First-principles data

We ran r2SCAN on AgPO4 (C2/c) and found that its frequency of the most intense IR-active phonon is 950 cm-1, its I$_{IR}$ of the strongest band is 2047 km/mol, its IR intensity summed over all modes is 6185 km/mol and its wavenumber of the highest-lying longitudinal polar phonon is 1095 cm-1.
When In$_{2}$SbP (No. 122) is calculated with r²SCAN+rVV10 and r²SCAN, the frequency of the most intense IR-active phonon is 288 cm-1, the I$_{IR}$ of the strongest band is 433 km/mol, the IR intensity summed over all modes is 1264 km/mol and the wavenumber of the highest-lying longitudinal polar phonon is 327 cm-1.
When Mg$_{3}$CdO$_{4}$ (No. 65) is calculated with r2SCAN, the frequency of the most intense IR-active phonon is 293 cm-1, the I$_{IR}$ of the strongest band is 1179 km/mol, the IR intensity summed over all modes is 4977 km/mol and the wavenumber of the highest-lying longitudinal polar phonon is 660 cm-1.
When In$_{2}$TeS$_{5}$ (No. 1) is calculated with r²SCAN+rVV10 and r²SCAN, the frequency of the most intense IR-active phonon is 280 cm-1, the I$_{IR}$ of the strongest band is 452 km/mol, the IR intensity summed over all modes is 3168 km/mol and the wavenumber of the highest-lying longitudinal polar phonon is 380 cm-1.
When CsSiB3O7 (Pna21) is calculated with r2SCAN, the frequency of the most intense IR-active phonon is 1231 cm-1, the I$_{IR}$ of the strongest band is 2164 km/mol, the IR intensity summed over all modes is 9738 km/mol and the wavenumber of the highest-lying longitudinal polar phonon is 1548 cm-1.
When BaTiTeO$_{6}$ (No. 163) is calculated with r2SCAN, the frequency of the most intense IR-active phonon is 423 cm-1, the I$_{IR}$ of the strongest band is 1952 km/mol, the IR intensity summed over all modes is 7746 km/mol and the wavenumber of the highest-lying longitudinal polar phonon is 723 cm-1.
When Ag$_{5}$CuF$_{8}$ (No. 82) is calculated with r²SCAN and HSE06, the frequency of the most intense IR-active phonon is 431 cm-1, the I$_{IR}$ of the strongest band is 564 km/mol, the IR intensity summed over all modes is 2525 km/mol and the wavenumber of the highest-lying longitudinal polar phonon is 460 cm-1.
We ran r2SCAN on perovskite YGaO$_{3}$ and found that its frequency of the most intense IR-active phonon is 319 cm-1, its I$_{IR}$ of the strongest band is 716 km/mol, its IR intensity summed over all modes is 4087 km/mol and its wavenumber of the highest-lying longitudinal polar phonon is 666 cm-1.
We ran r²SCAN+U and HSE06 on Ni$_{6}$PdO$_{8}$ (No. 225) and found that its frequency of the most intense IR-active phonon is 400 cm-1, its I$_{IR}$ of the strongest band is 4463 km/mol, its IR intensity summed over all modes is 7448 km/mol and its wavenumber of the highest-lying longitudinal polar phonon is 643 cm-1.
When zirconium nitride fluoride (ZrNF) (No. 14) is calculated with r2SCAN, the frequency of the most intense IR-active phonon is 460 cm-1, the I$_{IR}$ of the strongest band is 1467 km/mol, the IR intensity summed over all modes is 4316 km/mol and the wavenumber of the highest-lying longitudinal polar phonon is 829 cm-1.
We ran r²SCAN+rVV10 and r²SCAN on NaSn(HPO$_{4}$)F (No. 62) and found that its frequency of the most intense IR-active phonon is 1030 cm-1, its I$_{IR}$ of the strongest band is 1299 km/mol, its IR intensity summed over all modes is 6473 km/mol and its wavenumber of the highest-lying longitudinal polar phonon is 3444 cm-1.
We ran r2SCAN on zinc thioaluminate (ZnAl$_{2}$S$_{4}$) (No. 227) and found that its frequency of the most intense IR-active phonon is 338 cm-1, its I$_{IR}$ of the strongest band is 2622 km/mol, its IR intensity summed over all modes is 3890 km/mol and its wavenumber of the highest-lying longitudinal polar phonon is 478 cm-1.
We ran r²SCAN+U and HSE06 on MnInCr2O6 (P1) and found that its frequency of the most intense IR-active phonon is 512 cm-1, its I$_{IR}$ of the strongest band is 2102 km/mol, its IR intensity summed over all modes is 8086 km/mol and its wavenumber of the highest-lying longitudinal polar phonon is 724 cm-1.
When Ca2Ge7O16 (P-4b2) is calculated with r2SCAN, the frequency of the most intense IR-active phonon is 719 cm-1, the I$_{IR}$ of the strongest band is 2516 km/mol, the IR intensity summed over all modes is 16707 km/mol and the wavenumber of the highest-lying longitudinal polar phonon is 883 cm-1.